Calculated properties

At the HSE06 level, the (110) surface of Ag2Al2SeS3 in C2 (ending in Se over Al, from the bulk band edges) shows a surface ionization energy of 6.76 eV.
At the r2SCAN level, BaScS2F in P4/mmm, no. 123 (300 K) shows a lattice thermal conductivity of 4.6 W/(m K), an isotopically pure lattice thermal conductivity of 4.6 W/(m K), a lattice thermal conductivity in 100 nm grains of 3.7 W/(m K), a lattice thermal diffusivity of 2.6 mm²/s, an isochoric heat capacity of 1.75 MJ/(m³ K) and a heat capacity weighted anharmonic linewidth percent of frequency of 3.4.
At the r2SCAN level, VW4Mo2 in P-1, no. 2 shows a width of hyperbolic range of 0.00 eV and a mean interband ε2 from 800 to 2500 nm of 31.
At the r²SCAN+rVV10 level, 50.4In2O3–33.1ZnO–7.1Ga2O3–9.4SnO2 glass (mol%) (remark: a learned potential made the glass) shows a density of 6.56 g/cm³.